Calculated properties

According to r²SCAN, HgPb2Sn (Cm) has a volume of the unit cell of 229.5 Å³, a number of formula units Z of 2 and a volume per atom of 28.68 Å³.

At the r2SCAN+rVV10 level, KAcTeSe (R3m) shows a volume of the unit cell (hexagonal axes, Z = 3) of 446.5 Å³.

At the PBEsol level, Tl2PbI4 (C2/m) shows a volume of the unit cell (14 atoms) of 596.2 Å³ and a volume per atom of 42.59 Å³.

At the r²SCAN level, TaWMo2As4 (Pmm2) shows a volume of the unit cell (8 atoms) of 132.0 Å³.

According to rev-vdW-DF2, TaPtSe2Te2 (P2/m) has a volume of the unit cell of 155.0 Å³ and a number of atoms in the cell of 6.

At the r²SCAN level, SrPdAl3 (Cmcm) shows a volume of the unit cell (20 atoms) of 414.2 Å³.

According to r²SCAN, Pt4AlGe2Si (P21) has a volume of the unit cell (Z = 2) of 253.1 Å³.

According to r2SCAN+rVV10, argyrodite-type Na6PS5I has a volume of the unit cell (Z = 4) of 1461 Å³.

At the LAK level, VTaCN (P-6m2) shows a volume of the unit cell of 47.53 Å³ and a number of formula units Z of 1.

At the GFN1-xTB (tight binding) level, In2PAs (P3m1) shows a volume of the unit cell of 109.0 Å³ and a number of formula units Z of 1.

According to r²SCAN, Be2In2Te5 (C2) has a volume of the unit cell of 548.1 Å³ and a number of atoms in the cell of 18.

At the PBEsol level, ordered SrTe0.75S0.25 (Pm-3m) shows a volume of the unit cell of 272.2 Å³ and a number of atoms in the cell of 8.

At the PBEsol level, GeFe2O4 (Fd-3m) shows a volume of the unit cell (56 atoms) of 580.6 Å³.

At the r2SCANh level, Ba2AuP (Fm-3m) shows a volume of the unit cell of 489.6 Å³, a number of atoms in the cell of 16 and a volume per atom of 30.60 Å³.

According to r²SCAN, RbGaSiO4 (P31c) has a volume of the unit cell of 216.4 Å³ and a number of atoms in the cell of 14.

According to PBE, YNi2B2C (yttrium nickel borocarbide) (I4/mmm) has a volume of the unit cell (12 atoms) of 130.8 Å³.

At the HSE12 level, Y2Rh3Ge (R-3m) shows a volume of the unit cell (hexagonal axes) of 314.7 Å³ and a number of formula units Z of 3.

According to SG4, Cd2Zn4S3Te3 (P3m1) has a volume of the unit cell of 303.2 Å³ and a number of formula units Z of 1.

At the r²SCAN level, Pr3Ni6Si2 (Im-3m) shows a volume of the unit cell of 712.4 Å³ and a number of atoms in the cell of 44.

According to MACE-MPA-0 (machine-learned potential), Mo2Ru4RhAl (R-3m) has a volume of the unit cell (hexagonal axes) of 349.0 Å³ and a number of atoms in the cell of 24.

At the r²SCAN level, Sr16Y7ScTa8O48 (I4/m) shows a volume of the unit cell (Z = 2) of 2240 Å³.

At the r2SCAN+D3(BJ)+SOC level, In3Ga2P2Sb3 (C2) shows a volume of the unit cell of 562.5 Å³ and a number of formula units Z of 2.

At the SevenNet-0 (machine-learned potential) level, BaZnGa2Si (I-4m2) shows a volume of the unit cell (10 atoms) of 223.8 Å³.

According to r²SCAN, InSb (indium monoantimonide) (P4/mmm) has a volume of the unit cell (Z = 3) of 174.8 Å³.

At the r²SCAN level, Cs2ZrBr6 (P-3m1) shows a volume of the unit cell (Z = 1) of 328.0 Å³.

At the CHGNet 0.3.0 (machine-learned potential) level, LiBi (P4/mmm) shows a volume of the unit cell of 49.45 Å³, a number of formula units Z of 1 and a volume per atom of 24.72 Å³.

According to SevenNet-l3i5 (machine-learned potential), Zr5CuSn3 (P6_3/mcm) has a volume of the unit cell of 384.9 Å³, a number of formula units Z of 2 and a volume per atom of 21.38 Å³.

According to PBEsol, PtAu2Cu4 (Cmmm) has a volume of the unit cell (14 atoms) of 195.0 Å³.

At the HSE06 level, LaNiSi (I41md) shows a volume of the unit cell (Z = 4) of 243.8 Å³.

At the r2SCAN+D3(BJ)-ATM level, MgTlAlSeTe3 (P1) shows a volume of the unit cell of 225.5 Å³ and a number of atoms in the cell of 7.

According to vdW-DF2, HfVGe (P4/nmm) has a volume of the unit cell of 105.2 Å³, a number of atoms in the cell of 6 and a volume per atom of 17.53 Å³.

At the PBEsol level, SrAl4S7 (C2/c) shows a volume of the unit cell of 1147 Å³, a number of formula units Z of 4 and a volume per atom of 23.90 Å³.